DFT results

Task: estimate the r2SCAN+rVV10 result for BaHf₄S₈ (space group R3̄m, no. 166).
Answer: electric field gradient Vzz at Ba -9.64 ×10²¹ V/m², EFG asymmetry parameter η at the Ba site 0.00, Ba quadrupolar coupling constant CQ (absolute value) 55.0 MHz and highest NQR transition frequency for Ba 27.5 MHz

Q: What does DFT-r2SCAN give for ordered SrIn₀.₈Al₀.₂ (space group P4/mmm, no. 123)?
A: The electric field gradient Vzz at Al is 0.29 ×10²¹ V/m², the EFG asymmetry parameter η at the Al site is 0.00, the Al quadrupolar coupling constant CQ (absolute value) is 1.03 MHz and the highest NQR transition frequency for Al is 0.310 MHz.

Q: What does DFT-r2SCAN give for ordered Sc₂Ge₀.₅Si₀.₅N (space group P6̄m2, no. 187)?
A: The electric field gradient Vzz at Ge is -23.7 ×10²¹ V/m², the EFG asymmetry parameter η at the Ge site is 0.00, the Ge quadrupolar coupling constant CQ (absolute value) is 112 MHz, the highest NQR transition frequency for Ge is 18.7 MHz, the electric field gradient Vzz at Si is -9.26 ×10²¹ V/m² and the EFG asymmetry parameter η at the Si site is 0.00.

Task: estimate the DFT-r2SCAN result for La₃NiPt₂ZnSn₂ (space group Amm2, no. 38).
Answer: electric field gradient Vzz at Ni -2.90 ×10²¹ V/m², EFG asymmetry parameter η at the Ni site 0.14, Ni quadrupolar coupling constant CQ (absolute value) 11.3 MHz, highest NQR transition frequency for Ni 5.69 MHz, electric field gradient Vzz at Zn -1.89 ×10²¹ V/m² and EFG asymmetry parameter η at the Zn site 0.34